First-principles data

We ran DFT (r2SCAN) on Sr2GaSn3 (No. 25) and found that its avg. Im ε_inter for λ from 800 to 2500 nm is 21.